First-principles data

Co₄Ni₈Rh (C2/m, #12) / r2SCAN meta-GGA / unit cell volume: 283.7 Å³ / number of atoms in the cell: 26
Tl₂GeF₆ (P-3m1, #164) / r2SCAN meta-GGA / cell volume V: 142.8 Å³ / number of formula units Z: 1
In2Te3 (I41md) / r2SCAN meta-GGA / volume of the conventional unit cell (Z = 4): 847.4 Å³
BaCu₂Sb₂ (C2/m, #12) / r2SCAN meta-GGA / unit cell volume (10 atoms): 240.4 Å³ / volume per atom: 24.04 Å³
B₂S₂O₉ (C2, #5) / r²SCAN+D3(BJ) / unit cell volume (26 atoms): 272.1 Å³ / volume per atom: 10.47 Å³
Sc₂InN₃ (C2/m, #12) / PET-OMAD-S (machine-learned potential) / unit cell volume: 278.9 Å³ / number of formula units Z: 4
LiLu₂NbO₆ (P2₁/c, #14) / SevenNet-l3i5 (machine-learned potential) / cell volume: 241.1 Å³ / number of atoms in the cell: 20 / volume per atom: 12.05 Å³
AlTiTaO₆ (P4₂nm, #102) / r²SCAN+U / unit cell volume: 185.9 Å³ / number of formula units Z: 2